Calculated properties

r²SCAN predicts that Ga4Al3N4As3 (Imm2) has an atomic volume of 15.0 Å³ per atom.
HSE06 gives Li3MnV2Se6 (C2/m) a theoretical Eg (one spin channel) of 1.96 eV.
r²SCAN predicts that Pb2HfZrO6 (P1) (at 3 GPa) has a frequency of the lowest Γ-point optical mode (negative values denote imaginary frequencies) of 18.41 cm^-1.
r²SCAN predicts that BiRuSe (P2_1/c) (temp. 600 K) has an a-axis lattice thermal conductivity of 5.6 W m-1 K-1, a lattice thermal conductivity κl in the b direction of 5.3 W m-1 K-1 and a lattice thermal conductivity κl in the c direction of 5.7 W m-1 K-1.
MACE-MPA-0 (machine-learned potential) gives Ru4CuPtAl6 (C2/m) a S-wave velocity of the polycrystalline material of 3.648 km s⁻¹ and a Debye temperature ΘD from the average sound velocity of 506.4 K.
r2SCAN+U gives Sr3YCrO6 (R-3c) a formation energy of -3.16 eV atom⁻¹.
r²SCAN gives MgMnRh4Al2 (P4/mmm) a shortest Mn–Rh bond length of 2.60 Å, a shortest Rh–Al bond length of 2.60 Å and a shortest Mg–Rh bond length of 2.62 Å.
PBEsol predicts that infinite-layer GdNiO2 has a D(E) averaged from about 0.2 eV below to about 0.2 eV above EF of 0.370 states/eV per atom, a mean carrier speed at the Fermi energy of 4.175 10⁵ m/s, a spin polarisation of the electronic states near the Fermi level of -11.12 % and a highest spin moment of any atom of 6.850 Bohr magnetons.
r2SCAN+rVV10 gives the BaHgSe2(010) surface (Pmc2_1) an E_surf of 0.55 J/m2.
r2SCAN+D3(BJ)-ATM gives MgAg3ZnGa (P2_1/m) a D(E) averaged from about 0.4 eV below to about 0.4 eV above EF of 0.241 states/eV per atom.
r²SCAN gives K3LiNp2O6 (C2/m) an electron m* (∥ a) of 15 m_0 and an electron effective mass along [010] of 37 m_0.
MACE-MPA-0 (machine-learned potential) gives ReNi4Pd2Zn (P-4m2) (remark: without LO-TO splitting) a highest phonon wavenumber at q = 0 (without LO–TO splitting) of 233 cm^-1.
r2SCAN+rVV10 gives CaPd2Bi3 (Pmc2_1) a bare Drude plasma energy of 3.00 eV, a minimum principal-axis bare plasma energy ħω_p,min of 2.49 eV, a lowest bulk plasmon energy of 12.24 eV, a Q_LSP (−ε′/ε″) at 633 nm of 0.32, an αs (opaque sample) of 38 % and a daylight transmittance of a 10 nm film of 24 %.
PET-MAD-S 1.6 (machine-learned potential) predicts that Ta3P5 (Cmcm) (+3% biaxial strain in the (010) plane) has a frequency of the lowest Γ-point optical mode (negative values denote imaginary frequencies) of 36.30 cm^-1.
PBEsol predicts that a (010)-oriented film of Pd8AgZn2 (≈10-Å-thick layer with the outermost Pd substituted by Pt, indices in the ordered crystal's lattice basis) has an average distance from each atom to its closest neighbor of 2.573 Å, a vertical distance between the top and bottom atoms of 9.169 Å and a nearest-neighbour separation between a substitutional atom and the host film of 2.489 Å.
r²SCAN gives Sr2LaIr8Ge6Si2Bi (P4/mmm) a density of 11.50 g/cm³, a decomposition energy ΔEd (compound minus competing phases) of 75 meV per atom, an energy of cohesion of 5.62 eV atom⁻¹ and an electronic density of states at the Fermi level N(EF) of 0.31 per eV per atom.
r²SCAN gives Sc6ZrN7 (R-3m) a phonon-limited resistivity at room temperature along the most conductive direction (r2SCAN) of 23.07 μΩ·cm, a ratio of the largest to the smallest principal resistivity calculated with r2SCAN of 1.50, a phonon contribution to the resistivity at 77 K (Ziman formula, r2SCAN meta-GGA) of 1.18 μΩ·cm, a temperature coefficient of the phonon-limited resistivity at room temperature of 0.494 % per K, a Drude relaxation time at room temperature (r2SCAN) of 17.3 fs and a r2SCAN plasma frequency of 3.30 eV.
r2SCAN+U gives Li6FeF8 (Immm) a magnetic moment per atom of 0.00 μ_B/atom.
r²SCAN predicts that the ScNi(110) surface (Pm-3m) (film 13.3 angstroms in thickness) has a theoretical bandgap energy of 0.00 eV.
r²SCAN gives PdGe2Si21O48 (C2) (remark: the magnetic order is undecided) a maximum local magnetic moment of 0.76 Bohr magnetons, a magnetization of 0.03 T and a min(E_non-FM) − EFM of 0.0 meV per magnetic atom.
r²SCAN gives Nb5Ge2As (I4/mcm) a CIE 1976 lightness of 76, a CIELAB a* of 1, a CIE 1976 b* coordinate of 2 and a chroma C* of 3.
r²SCAN gives ZrTi4In (Cmmm) a formation energy of -0.12 eV atom⁻¹.
r²SCAN predicts that the Fe7Ga3(510) surface (C2/m) has an E_surf of 1.79 J/m2.
DSH gives BaNaAlF6 (P312) (at 1.5 GPa) a theoretical minimum direct energy gap of 13.07 eV.